DFT results

We ran r²SCAN on MgRh14Cu (P4/mmm) and found that its DOS at E_F is 1.32 per eV per atom.

We ran r²SCAN on ZrMnP (Pnma) and found that its DOS at E_F is 0.27 per eV per atom.

When Zr3RhPt2Zn3 (P-62m) is calculated with r²SCAN, the DOS at E_F is 0.62 per eV per atom.

When Sc2ZrNiCu2Ga3 (Amm2) is calculated with r²SCAN, the DOS at E_F is 0.44 per eV per atom.

When NiCuAu (Cmcm) is calculated with r²SCAN, the DOS at E_F is 0.58 per eV per atom.

When VNi3Pt (Cm) is calculated with r²SCAN, the DOS at E_F is 1.07 per eV per atom.

When Ti2Pd3Au (P4mm) is calculated with r²SCAN, the DOS at E_F is 0.35 per eV per atom.

When Hf2FeSi2 (P4/mbm) is calculated with r²SCAN, the DOS at E_F is 0.33 per eV per atom.

We ran r²SCAN on Pd3Cu2Au8 (P2/m) and found that its DOS at E_F is 0.31 per eV per atom.

We ran r²SCAN on PdAg4Au3 (C2/m) and found that its DOS at E_F is 0.29 per eV per atom.

When La2IrPdSi4 (Amm2) is calculated with r²SCAN, the DOS at E_F is 0.43 per eV per atom.

When Ti3CN2 (Immm) is calculated with r²SCAN, the DOS at E_F is 0.36 per eV per atom.

When Ti3O (P312) is calculated with r²SCAN, the DOS at E_F is 0.52 per eV per atom.

When Hf2MoFe3 (R-3m) is calculated with r²SCAN, the DOS at E_F is 0.67 per eV per atom.

When BiRhSbO6 (P-31c) is calculated with r²SCAN, the DOS at E_F is 0.50 per eV per atom.

We ran r²SCAN on Am4Pd3Cu (Pmm2) and found that its DOS at E_F is 0.58 per eV per atom.

We ran r²SCAN on Ni2TiIn (P4/mmm) and found that its DOS at E_F is 0.50 per eV per atom.

When Zr4Ta2Al3C3 (C2/c) is calculated with r²SCAN, the DOS at E_F is 0.30 per eV per atom.

When HfZr2As3 (Immm) is calculated with r²SCAN, the DOS at E_F is 0.46 per eV per atom.

We ran r²SCAN on CaMgAg (Cmcm) and found that its DOS at E_F is 0.51 per eV per atom.

When Sc3Pd2Al4 (C2/m) is calculated with r²SCAN, the DOS at E_F is 0.42 per eV per atom.

We ran r²SCAN on Mo4Cr (I4/m) and found that its DOS at E_F is 0.40 per eV per atom.

We ran r²SCAN on Rh7Ir4Pt (P-1) and found that its DOS at E_F is 1.08 per eV per atom.

When LiLa2ThS5 (Cmc2_1) is calculated with r²SCAN, the DOS at E_F is 0.19 per eV per atom.